Simulation summary

| Crystal | Symmetry | Functional | r2SCAN Eg w/ SOC [eV] |
|---|---|---|---|
| Cs3AgO2 | Pnnm | r2SCAN + spin-orbit coupling | 1.97 |
| ordered Ba0.8Ca0.2H2 | R-3m | r2SCAN + spin-orbit coupling | 1.08 |
| CsB9H14 | P-1 | r2SCAN + spin-orbit coupling | 4.06 |
| TlAlBr4 | P2/c | r2SCAN + spin-orbit coupling | 4.08 |
| SrPt(PO4)2 | C2/c | r2SCAN + spin-orbit coupling | 2.16 |
| CoSbP | Pbca | r2SCAN + spin-orbit coupling | 0.50 |
| HfP2S7 | Fddd | r2SCAN + spin-orbit coupling | 2.03 |
| Sr4As2Se | Fd-3m | r2SCAN + spin-orbit coupling | 1.20 |
| KLiYF5 (KLYF) | P2_1/c | r2SCAN + spin-orbit coupling | 8.19 |
| RaPdCl6 | R-3m | r2SCAN + spin-orbit coupling | 0.87 |
| C28H28Cl2Sn2 | P-1 | r2SCAN + spin-orbit coupling | 4.15 |
| KLiCeSe3 | P2_1/m | r2SCAN + spin-orbit coupling | 0.94 |
| C20H16N2 | P2_1 | r2SCAN + spin-orbit coupling | 2.49 |